Simulation summary

Task: estimate the GGA-PBEsol result for InAl2PAs2 (space group I-4m2) (remark: doubtful).
Answer: static dielectric constant 12.8

Q: What does r²SCAN+rVV10 give for Ge2TeSe (space group R3m)?
A: The static dielectric constant is 72.9.

Task: estimate the r²SCAN result for KSbS2 (space group C2/c).
Answer: static dielectric constant 16.1

Task: estimate the PBE+D3(BJ) result for tungsten(IV) sulfide (space group P6₃/mmc, no. 194) (-1.5% strain applied along the [11̄00] axis).
Answer: static dielectric constant 11.6

Measurements on unstrained ZrO2 (tetragonal, P42/nmc) find a static permittivity of 26 (ceramic, 298 K, at 100 kHz).
Q: What does GGA-PBEsol give for tetragonal zirconium(IV) oxide (+3% axial strain along [110] at fixed cross-section)?
A: The static dielectric constant is 113.5.

Q: What does PBE+D3(BJ) give for SbI₃Cl₈ (space group P1̄, no. 2) (+0.5% strain applied along the [100] axis) (remark: doubtful)?
A: The static dielectric constant is 7.3.

Task: estimate the r²SCAN+rVV10 result for KB₂F₇ (space group P1, no. 1).
Answer: static dielectric constant 4.8

As measured, BaS (Fm-3m) at ambient pressure has a static permittivity of 11.3.
Task: estimate the GGA-PBEsol result for rocksalt barium monosulfide (at p = 0.5 GPa).
Answer: static dielectric constant 14.4